When AcBaS2 (#166) is calculated with DFT-r2SCAN, the total magnetic moment is 0.00 μB/formula unit.
We ran DFT-r2SCAN on CoCu3Ni4 (P4/mmm) (remark: another spin order may be lower) and found that its total magnetic moment is 3.79 μB/formula unit.
We ran DFT-PBE on Co8MoTi3 (#115) (remark: another spin order may be lower) and found that its total magnetic moment is 2.78 μB/formula unit.
When PaVSiO7 (P213) is calculated with DFT-r2SCAN, the total magnetic moment is 0.00 μB/formula unit.